Calculations on H₂Br₃ (Fdd2, #43) with HISS yield a DOS within ~0.2 eV of EF of 0.319 states/eV per atom. Calculations on Ba2Al (I4/mmm) with PBEsol yield a ρ0λ averaged over transport directions of 22.95 10⁻¹⁶ Ω m², a ρλ perpendicular to the c-axis of 18.21 10⁻¹⁶ Ω m², a ρλ along the c-axis of 47.79 10⁻¹⁶ Ω m², a Poisson's ratio (Voigt–Reuss–Hill average) of 0.192, a longitudinal acoustic velocity (polycrystalline average) of 2.736 km s⁻¹ and a transverse sound velocity vt of the polycrystalline aggregate of 1.690 km s⁻¹. Calculations on YZrTaO₆ (P4₂nm, #102) (lattice fixed to that of ScZrTaO₆) with PBEsol yield a lowest q = 0 optical phonon frequency ν_opt (minus sign if imaginary) of -70.14 cm^-1, a mean electronic dielectric constant ε∞ of 4.973, an isotropically averaged refractive index n(λ → ∞) of 2.230 and an optical birefringence (extraordinary minus ordinary) of 0.086. Calculations on C40 TaSi2 (P6222) with r2SCAN yield an electronic density of states N(EF) with SO coupling of 0.31 per eV per atom and a cohesive energy including spin-orbit coupling of 6.06 eV atom⁻¹. Calculations on Ag3Cd2BiO6 (C2/m) (-1% biaxial strain in the (010) plane) with r2SCAN (remark: without LO-TO splitting) yield a highest-frequency Γ mode without LO–TO splitting of 594 cm^-1. Calculations on BaPb₂Ag₃O₆ (C2/m, #12) with HSE06 yield a DOS within ~0.4 eV of EF of 0.148 states/eV per atom. Calculations on Ag₃FeV₂O₈ (C2/c, #15) with r2SCAN+U yield a shear modulus of 21.9 GPa, a modulus of elasticity of 60.9 GPa, a Poisson coefficient of 0.39, a density of 5.63 g/cm^3, a K of 84.2 GPa and an elastic anisotropy index Aᵁ of 1.8. With r2SCAN, we obtain for Ca₂Rh₅AlB₂ (P4/mbm, #127) a shear modulus of 82.7 GPa, a modulus of elasticity of 212 GPa, a Poisson coefficient of 0.29, a density of 7.75 g/cm^3, a K of 165 GPa and an elastic anisotropy index Aᵁ of 0.22. Calculations on SrNi₄B (P6/mmm, #191) with r2SCAN yield an average Sr Bader charge of 1.28 e, an average Ni Bader charge of -0.24 e and an average B Bader charge of -0.32 e. With SCAN, we obtain for RuPtP (F4̄3m, #216) (remark: doubtful: it includes the strain energy of another functional's geometry) a formation energy of -0.59 eV atom⁻¹. Calculations on SrZn(CN2)2 (Cmcm) with HSE06 yield an electronic dielectric constant of 3.27, a refractive index n of 1.81, a double refraction of 0.515, a reflectance in the transparent region below the gap of 0.083 and an electronic contribution to the polarizability of 11.8 Å³ per formula unit. With r2SCAN, static, by perturbation theory, we obtain for Mg₂ZnSe₂S (Cc, #9) a static Kurtz–Perry effective NLO coefficient dKP of 4.83 pm/V and a static SHG d_max (parallel polarizations) of 6.90 pm/V.